ScMn4Ge6 (I-42m) / r²SCAN / heat of formation -0.1 eV per atom
ZrTa7C4 (Pm) / SCAN (remark: doubtful: it includes the strain energy of another functional's geometry) / heat of formation -0.6 eV per atom
AgHg2InS4 (Pmn21) / r²SCAN+SOC (remark: doubtful: it includes the strain energy of another functional's geometry) / heat of formation -0.4 eV per atom
ReSbO5 (I-4) / r²SCAN / heat of formation -1.6 eV per atom
Ce2AsI2 (P-3m1) / r²SCAN+rVV10 / heat of formation -1.7 eV per atom
MgAg4Zn3 (Im-3m) / r²SCAN / heat of formation -0.1 eV per atom
AgAl2AsSe2 (I-4m2) / PET-OMAD-S (machine-learned potential) / heat of formation -0.5 eV per atom
Ag2Au6Sn (Immm) / GGA-PBEsol / heat of formation -0.1 eV per atom
ordered TiAuAl0.5Ga0.5 (P-4m2) / r²SCAN / heat of formation -0.5 eV per atom
PdCu2Ga8 (C2/m) / r²SCAN / heat of formation -0.1 eV per atom
MgSbS2Cl (C2/m) / r²SCAN+rVV10 / heat of formation -1.2 eV per atom
Ti3Fe (Immm) / r²SCAN+rVV10 / heat of formation -0.1 eV per atom